r2SCAN+rVV10 gives Sn4AsSe3 (space group R-3m) a cell volume V (hexagonal axes) of 621.4 Å³ and a number of formula units Z of 3. rSCAN predicts that Al2PAs (space group R3m) has a unit-cell volume (hexagonal axes) of 259.8 Å³ and a number of atoms in the cell of 12. PBEsol gives B20 CrGe (space group P213) a unit cell volume of 103.9 Å³ and a number of atoms in the cell of 8. MACE-MPA-0 (machine-learned potential) gives Sc3MnPd4 (space group P4/mmm) a cell volume V of 139.8 Å³, a number of formula units Z of 1 and a volume per atom of 17.48 Å³. PBEsol gives NiW (space group P4/mmm) a unit cell volume of 25.90 Å³ and a number of atoms in the cell of 2. PBEsol gives Nb2Se (space group C2/m) a unit-cell volume (24 atoms) of 435.8 Å³. r2SCANh gives W4Te11SeO48 (space group P-1) a cell volume V (64 atoms) of 736.6 Å³. r2SCAN+rVV10 predicts that Bi3InS6 (space group P21/m) has a cell volume V (Z = 2) of 490.2 Å³.